Simulation summary

[r²SCAN] Sc2Ni2Al (Immm): hull distance = 0.0 meV/atom, cohesive energy (E_coh) = 4.78 eV/atom, density of states at the Fermi level = 0.60 per eV per atom, band-structure Sommerfeld coefficient γ_band = 7.10 mJ/(mol K²), crystal density = 4.87 g/cm³
[r²SCAN] tetragonal Ta₂MoSi₂ (tantalum molybdenum silicide) (P4/mbm): hull distance = 74 meV/atom, cohesive energy (E_coh) = 6.70 eV/atom, density of states at the Fermi level = 0.51 per eV per atom, band-structure Sommerfeld coefficient γ_band = 6.05 mJ/(mol K²), crystal density = 11.25 g/cm³, formation energy per atom including spin-orbit coupling = -0.520 eV/atom
[r²SCAN] Ce2NiN2 (I4/mmm): hull distance = 0.0 meV/atom, cohesive energy (E_coh) = 5.79 eV/atom, density of states at the Fermi level = 0.64 per eV per atom, band-structure Sommerfeld coefficient γ_band = 7.55 mJ/(mol K²), crystal density = 7.93 g/cm³
[r²SCAN] orthorhombic Y₃RuIn intermetallic (Fmmm): hull distance = 26 meV/atom, cohesive energy (E_coh) = 4.66 eV/atom, density of states at the Fermi level = 0.49 per eV per atom, band-structure Sommerfeld coefficient γ_band = 5.85 mJ/(mol K²), crystal density = 6.27 g/cm³
[r²SCAN] orthorhombic W₅CrIr₆ intermetallic (Immm): hull distance = 32 meV/atom, cohesive energy (E_coh) = 7.43 eV/atom, density of states at the Fermi level = 0.44 per eV per atom, band-structure Sommerfeld coefficient γ_band = 12.5 mJ/(mol K²), crystal density = 20.05 g/cm³, formation energy per atom including spin-orbit coupling = -0.254 eV/atom
[r²SCAN] La3GaSi (P21/m): hull distance = 47 meV/atom, cohesive energy (E_coh) = 4.47 eV/atom, density of states at the Fermi level = 0.54 per eV per atom, band-structure Sommerfeld coefficient γ_band = 6.35 mJ/(mol K²), crystal density = 6.08 g/cm³
[r²SCAN] orthorhombic Cu₂SrOSe (Cmcm): hull distance = 92 meV/atom, cohesive energy (E_coh) = 4.23 eV/atom, density of states at the Fermi level = 0.004 per eV per atom, band-structure Sommerfeld coefficient γ_band = 0.05 mJ/(mol K²), crystal density = 6.42 g/cm³
[r²SCAN] hexagonal CaMg₂Zn₆ intermetallic (P6/mmm): hull distance = 102 meV/atom, cohesive energy (E_coh) = 1.72 eV/atom, density of states at the Fermi level = 0.33 per eV per atom, band-structure Sommerfeld coefficient γ_band = 6.93 mJ/(mol K²), crystal density = 4.90 g/cm³
[r²SCAN] Ca2Rh3IrGa4 (P-4m2): hull distance = 16 meV/atom, cohesive energy (E_coh) = 4.63 eV/atom, density of states at the Fermi level = 0.33 per eV per atom, band-structure Sommerfeld coefficient γ_band = 7.8 mJ/(mol K²), crystal density = 7.89 g/cm³, formation energy per atom including spin-orbit coupling = -0.727 eV/atom
[r²SCAN] rhombohedral LaY₂Pd₂Al₇ intermetallic (R3̄m): hull distance = 0.0 meV/atom, cohesive energy (E_coh) = 4.54 eV/atom, density of states at the Fermi level = 0.44 per eV per atom, band-structure Sommerfeld coefficient γ_band = 12.6 mJ/(mol K²), crystal density = 5.13 g/cm³
[r²SCAN] tetragonal Y₂NiAuAl₆ intermetallic (P4mm): hull distance = 31 meV/atom, cohesive energy (E_coh) = 4.40 eV/atom, density of states at the Fermi level = 0.36 per eV per atom, band-structure Sommerfeld coefficient γ_band = 8.4 mJ/(mol K²), crystal density = 5.32 g/cm³, formation energy per atom including spin-orbit coupling = -0.627 eV/atom
[r2SCAN+rVV10] monoclinic MgIn₆Bi₂ intermetallic (C2/c): hull distance = 65 meV/atom, cohesive energy (E_coh) = 2.54 eV/atom, density of states at the Fermi level = 0.41 per eV per atom, band-structure Sommerfeld coefficient γ_band = 8.73 mJ/(mol K²), crystal density = 7.69 g/cm³, formation energy per atom including spin-orbit coupling = -0.001 eV/atom
[r2SCAN+rVV10] tetragonal La₄GeS₃ (I4/mmm): hull distance = 0.0 meV/atom, cohesive energy (E_coh) = 5.92 eV/atom, density of states at the Fermi level = 0.37 per eV per atom, band-structure Sommerfeld coefficient γ_band = 7.04 mJ/(mol K²), crystal density = 5.64 g/cm³
[r2SCAN+rVV10] trigonal Pt₂GaSe₃ (platinum gallium selenide) (P3̄m1): hull distance = 73 meV/atom, cohesive energy (E_coh) = 4.35 eV/atom, density of states at the Fermi level = 0.21 per eV per atom, band-structure Sommerfeld coefficient γ_band = 3.00 mJ/(mol K²), crystal density = 9.68 g/cm³, formation energy per atom including spin-orbit coupling = -0.441 eV/atom
[r2SCAN+U] trigonal MgFeIrO₆ (magnesium iron iridium oxide) (P3̄1c): hull distance = 122 meV/atom, density of states at the Fermi level = 0.28 per eV per atom, band-structure Sommerfeld coefficient γ_band = 5.94 mJ/(mol K²), crystal density = 6.58 g/cm³, formation energy per atom including spin-orbit coupling = -1.431 eV/atom
[r²SCAN] tetragonal Sr₂PdZn₇ intermetallic (P4̄m2): hull distance = 40 meV/atom, cohesive energy (E_coh) = 2.11 eV/atom, density of states at the Fermi level = 0.48 per eV per atom, band-structure Sommerfeld coefficient γ_band = 11.4 mJ/(mol K²), crystal density = 6.16 g/cm³
[r²SCAN] ScNi2Cu4 (I4/mmm): hull distance = 81 meV/atom, cohesive energy (E_coh) = 4.26 eV/atom, density of states at the Fermi level = 0.49 per eV per atom, band-structure Sommerfeld coefficient γ_band = 8.12 mJ/(mol K²), crystal density = 7.88 g/cm³
[r2SCAN+rVV10] tetragonal Mg₂AgGeSe₄ (I4̄2m): hull distance = 138 meV/atom, cohesive energy (E_coh) = 3.44 eV/atom, density of states at the Fermi level = 0.34 per eV per atom, band-structure Sommerfeld coefficient γ_band = 6.48 mJ/(mol K²), crystal density = 4.30 g/cm³
[r²SCAN] orthorhombic ScMnRu intermetallic (Imma): hull distance = 6 meV/atom, cohesive energy (E_coh) = 4.90 eV/atom, density of states at the Fermi level = 0.71 per eV per atom, band-structure Sommerfeld coefficient γ_band = 5.04 mJ/(mol K²), crystal density = 6.88 g/cm³
[r²SCAN] orthorhombic Mg₄NiGa₃ intermetallic (Pmm2): hull distance = 78 meV/atom, cohesive energy (E_coh) = 2.67 eV/atom, density of states at the Fermi level = 0.31 per eV per atom, band-structure Sommerfeld coefficient γ_band = 5.92 mJ/(mol K²), crystal density = 4.28 g/cm³
[r²SCAN] rhombohedral Ag₆MoF₁₂ (silver molybdenum fluoride) (R3̄): hull distance = 61 meV/atom, cohesive energy (E_coh) = 3.42 eV/atom, density of states at the Fermi level = 0.39 per eV per atom, band-structure Sommerfeld coefficient γ_band = 17.3 mJ/(mol K²), crystal density = 5.42 g/cm³
[r²SCAN] Sc4InBiO (Cmcm): hull distance = 81 meV/atom, cohesive energy (E_coh) = 4.69 eV/atom, density of states at the Fermi level = 0.48 per eV per atom, band-structure Sommerfeld coefficient γ_band = 7.91 mJ/(mol K²), crystal density = 5.97 g/cm³, formation energy per atom including spin-orbit coupling = -1.302 eV/atom
[r²SCAN] hexagonal La₂PtAl₃ intermetallic (P6₃/mmc): hull distance = 32 meV/atom, cohesive energy (E_coh) = 4.86 eV/atom, density of states at the Fermi level = 0.63 per eV per atom, band-structure Sommerfeld coefficient γ_band = 8.94 mJ/(mol K²), crystal density = 7.19 g/cm³, formation energy per atom including spin-orbit coupling = -0.798 eV/atom
[r²SCAN] tetragonal Co₅SiB₂ (I4/mcm): hull distance = 17 meV/atom, cohesive energy (E_coh) = 5.34 eV/atom, density of states at the Fermi level = 0.35 per eV per atom, band-structure Sommerfeld coefficient γ_band = 6.72 mJ/(mol K²), crystal density = 7.74 g/cm³